Compound & Symmetry & Theory & Result \\
\hline
Y6P2As3Sb & C2/m & r²SCAN & unit cell volume (24 atoms) 598.9 Å³ \\
In2NAs & P3m1, no. 156 & r²SCAN & unit cell volume 85.95 Å³; number of atoms in the cell 4 \\
Sr2FeRuO6 & P4/mmm & r²SCAN+U & unit cell volume 121.5 Å³; number of formula units Z 1; volume per atom 12.15 Å³ \\
Mn3Fe3GeP2 & P-6, no. 174 & r²SCAN & unit cell volume 106.8 Å³; number of atoms in the cell 9 \\
LuVO4 & Cmcm & r²SCAN & unit cell volume 343.0 Å³; number of formula units Z 4 \\
ordered Ga0.5Al0.5P0.25Sb0.75 & P1, no. 1 & PBEsol & unit cell volume (8 atoms) 211.8 Å³ \\
NbMoS3Se & P3m1, no. 156 & PBE+D3(BJ) & unit cell volume 110.8 Å³; number of formula units Z 1; volume per atom 18.47 Å³ \\
AlBAs2 & P-4m2 & PBEsol & unit cell volume (4 atoms) 72.16 Å³; volume per atom 18.04 Å³ \\
ordered LiBr0.25Cl0.75 & Pm-3m, no. 221 & r²SCAN & unit cell volume 142.4 Å³; number of atoms in the cell 8 \\
BaCaCo2Fe2O7 & P1, no. 1 & r²SCAN+U & unit cell volume 361.4 Å³; number of atoms in the cell 26 \\
Rb3NaMn2Br9 & P-3m1, no. 164 & r²SCAN+U+rVV10 & unit cell volume (Z = 1) 457.3 Å³ \\
CuCo7 & P4/mmm, no. 123 & PBEsol & unit cell volume 84.05 Å³; number of atoms in the cell 8 \\
HfTiCN & R3m & r²SCAN & unit cell volume (hexagonal axes, 12 atoms) 131.7 Å³ \\
Sn4S6TeSe & Cm & LDA & unit cell volume 570.2 Å³; number of formula units Z 2 \\
Zr2Se3Te & P-3m1, no. 164 & r²SCAN+D3(BJ) & unit cell volume 320.3 Å³; number of formula units Z 2 \\
Pd2In3Sn & C2/m & r²SCAN & unit cell volume 510.0 Å³; number of atoms in the cell 24 \\
SiGe7 & P-43m, no. 215 & PBE & unit cell volume 188.0 Å³; number of formula units Z 1; volume per atom 23.50 Å³ \\
Mg2Pd3Sb & P-3m1, no. 164 & PBEsol & unit cell volume 98.07 Å³; number of atoms in the cell 6; volume per atom 16.34 Å³ \\
RhPdO2 & R-3m, no. 166 & r²SCAN+rVV10 & unit cell volume (hexagonal axes, 12 atoms) 142.8 Å³; volume per atom 11.90 Å³ \\
ErCo2B2 & I4/mmm, no. 139 & r²SCAN & unit cell volume 113.8 Å³; number of atoms in the cell 10; volume per atom 11.38 Å³ \\
Ir2CuSn & Fm-3m & PBEsol & unit cell volume 235.2 Å³; number of formula units Z 4 \\
NbN & P63mc & PET-OMat-S (machine-learned potential) & unit cell volume 53.75 Å³; number of atoms in the cell 4 \\
LiNiO2 & I41/amd & MACE-MPA-0 (machine-learned potential) & unit cell volume 141.5 Å³; number of formula units Z 4; volume per atom 8.847 Å³ \\
TlOCl & Pmmn, no. 59 & r²SCAN+rVV10 & unit cell volume 125.3 Å³; number of formula units Z 2 \\
GeSiTe3 & P-31m, no. 162 & r²SCAN+rVV10 & unit cell volume (Z = 2) 290.0 Å³ \\
Cu2HOI & Pnma, no. 62 & PBEsol & unit cell volume (20 atoms) 343.2 Å³ \\
ordered Sn0.5Ge0.5S & R-3m, no. 166 & r²SCAN & unit cell volume (hexagonal axes) 263.0 Å³; number of atoms in the cell 12; volume per atom 21.92 Å³ \\
HfGeSi2O8 & I-4m2, no. 119 & MACE-MPA-0 (machine-learned potential) & unit cell volume (Z = 2) 246.0 Å³ \\
AlB3N2P2 & Cm & PBE+D3(BJ) & unit cell volume (Z = 2) 193.1 Å³ \\
monoclinic AlNbO4 & C2/m, no. 12 & MACE-MPA-0 (machine-learned potential) & unit cell volume 295.4 Å³; number of atoms in the cell 24; volume per atom 12.31 Å³ \\
ordered In0.2Ga0.4Al0.4P & Imm2, no. 44 & PBEsol & unit cell volume 424.5 Å³; number of atoms in the cell 20 \\
Pb4SSe3 & Pmmm & PET-MAD-S 1.6 (machine-learned potential) & unit cell volume 231.0 Å³; number of formula units Z 1 \\